Formula & Space group & System & Theory & Result \\
\hline
rhombohedral nickel carbide(0001) & - & outermost layer a half-occupied layer of C, subsurface 3 Ni & DFT (r2SCAN) & outward relaxation of surface C atoms relative to the slab center -0.20 Å \\
KNbF6 (potassium hexafluoroniobate) & P42/mcm & (110) surface plane, outermost layer F, subsurface 2 F & DFT (r2SCAN) & outward relaxation of surface F atoms relative to the slab center -0.07 Å \\
BaCu2F8 & C2 & (20-1) surface, ending in F over F and Cu & DFT (r2SCAN) & outward relaxation of surface F atoms relative to the slab center -0.22 Å \\
ordered Bi2Te2.5Se0.5(100) & C2/m & outermost layer a half-occupied layer of TeSe, subsurface Bi & r2SCAN+rVV10 & outward relaxation of surface Se atoms relative to the slab center -0.15 Å; outward relaxation of surface Te atoms relative to the slab center -0.18 Å \\
B2 iron rhodium(111) & - & outermost layer a half-occupied layer of Fe, subsurface Rh & DFT (r2SCAN) & outward relaxation of surface Fe atoms relative to the slab center -0.15 Å \\
TaWB & Cmcm & (010) surface, ending in B over Ta & DFT (r2SCAN) & outward relaxation of surface B atoms relative to the slab center -0.21 Å \\
Ni5InP(100) & P4/mmm & outermost layer a half-occupied layer of Ni2In, subsurface Ni3P & DFT (r2SCAN) & outward relaxation of surface Ni atoms relative to the slab center -0.24 Å; outward relaxation of surface In atoms relative to the slab center 0.15 Å \\
CsCl-type RhIn & Pm-3m & (100) surface, ending in half a plane of In over Rh & DFT (r2SCAN) & outward relaxation of surface In atoms relative to the slab center -0.20 Å \\
Heusler Co2TiAl(111) & Fm-3m & outermost layer a half-occupied layer of Ti, subsurface Co & DFT (r2SCAN) & outward relaxation of surface Ti atoms relative to the slab center -0.15 Å \\
YGe2(111) & Cmcm & outermost layer a half-occupied layer of Ge, subsurface Ge & DFT (r2SCAN) & outward relaxation of surface Ge atoms relative to the slab center -0.94 Å \\
SrZnPF(100) & P4/nmm & outermost layer SrZnPF, subsurface SrZnPF & DFT (r2SCAN) & outward relaxation of surface Sr atoms relative to the slab center -0.17 Å; outward relaxation of surface Zn atoms relative to the slab center -0.26 Å; outward relaxation of surface P atoms relative to the slab center 0.03 Å; outward relaxation of surface F atoms relative to the slab center 0.14 Å \\
BaCa3Zn2 & P4mm & (100) surface, ending in half a plane of Ca2Zn over BaCaZn & DFT (r2SCAN) & outward relaxation of surface Ca atoms relative to the slab center -0.19 Å; outward relaxation of surface Zn atoms relative to the slab center -0.12 Å \\
CaPtGa2(001) & Cmcm & outermost layer Ga, subsurface CaPt & DFT (r2SCAN) & outward relaxation of surface Ga atoms relative to the slab center -0.08 Å \\
Fe2(OH)3Cl (ferrous hydroxychloride) & C2/m & (110) surface plane, outermost layer a half-occupied layer of Fe, subsurface H & r2SCAN+U & outward relaxation of surface Fe atoms relative to the slab center -0.46 Å \\
Sr2CaSbN(100) & P4/mmm & outermost layer a half-occupied layer of SrCaN, subsurface SrSb & r2SCAN+rVV10 & outward relaxation of surface Sr atoms relative to the slab center -0.18 Å; outward relaxation of surface Ca atoms relative to the slab center -0.12 Å; outward relaxation of surface N atoms relative to the slab center -0.12 Å \\
NaY3SiS7(10-10) & P63 & outermost layer a half-occupied layer of Na, subsurface S & DFT (r2SCAN) & outward relaxation of surface Na atoms relative to the slab center 0.30 Å \\
KLi3GeO4 & P-1 & (111) surface, ending in 2 Li over Li & DFT (r2SCAN) & outward relaxation of surface Li atoms relative to the slab center -0.53 Å \\
beta1-NiZn(101) & - & outermost layer NiZn, subsurface NiZn & DFT (r2SCAN) & outward relaxation of surface Zn atoms relative to the slab center 0.14 Å; outward relaxation of surface Ni atoms relative to the slab center -0.14 Å \\
RuGa2 & Fddd & (010) surface, ending in Ga over Ru & DFT (r2SCAN) & outward relaxation of surface Ga atoms relative to the slab center -0.08 Å \\
Cu3Sn(110) & Pm-3m & outermost layer a half-occupied layer of Cu, subsurface CuSn & DFT (r2SCAN) & outward relaxation of surface Cu atoms relative to the slab center -0.51 Å \\
BaAg2MgV2O8 & P-3 & (0001) surface, ending in half a plane of Ba over O & DFT (r2SCAN) & outward relaxation of surface Ba atoms relative to the slab center -0.27 Å \\
C4H16I4N2O2Pb(010) & P21/c & outermost layer H, subsurface HI & r2SCAN+rVV10 & outward relaxation of surface H atoms relative to the slab center -1.00 Å \\
SmCrGe3(10-11) & P63/mmc & outermost layer a half-occupied layer of Cr, subsurface Sm & DFT (r2SCAN) & outward relaxation of surface Cr atoms relative to the slab center -0.26 Å \\
ordered Sn0.5Ge0.5Te(010) & Pm & outermost layer a half-occupied layer of SnTe, subsurface GeTe & r2SCAN+rVV10 & outward relaxation of surface Sn atoms relative to the slab center -0.13 Å; outward relaxation of surface Te atoms relative to the slab center -0.23 Å \\
ordered BeTe0.5Se0.5(112) & P-4m2 & outermost layer Be2TeSe, subsurface Be2TeSe & DFT (r2SCAN) & outward relaxation of surface Be atoms relative to the slab center -0.46 Å; outward relaxation of surface Te atoms relative to the slab center 0.25 Å; outward relaxation of surface Se atoms relative to the slab center 0.00 Å \\
BaZnTe2O7(010) & Ama2 & outermost layer Ba, subsurface 2 O & DFT (r2SCAN) & outward relaxation of surface Ba atoms relative to the slab center -0.51 Å \\
Sr8Al7(100) & P213 & outermost layer Sr, subsurface Sr and 2 Sr & DFT (r2SCAN) & outward relaxation of surface Sr atoms relative to the slab center -0.31 Å \\
Sc2MgPd4Al & P4/mmm & (101) surface, ending in half a plane of MgAl over 2 Pd & DFT (r2SCAN) & outward relaxation of surface Mg atoms relative to the slab center -0.01 Å; outward relaxation of surface Al atoms relative to the slab center -0.33 Å \\
YNiAl4(112) & Cmcm & outermost layer Al, subsurface Ni & DFT (r2SCAN) & outward relaxation of surface Al atoms relative to the slab center -0.05 Å \\
AuPS4 & P-1 & (110) surface, ending in S over S and S & r2SCAN+rVV10 & outward relaxation of surface S atoms relative to the slab center 0.04 Å \\
RbMnP2O7(100) & P21/c & outermost layer O, subsurface PO and 2 O & r2SCAN+U & outward relaxation of surface O atoms relative to the slab center -0.08 Å \\
Bi3NbO7(110) & C2221 & outermost layer a half-occupied layer of O, subsurface Bi, Bi, a half-occupied layer of O and O & DFT (r2SCAN) & outward relaxation of surface O atoms relative to the slab center -0.35 Å \\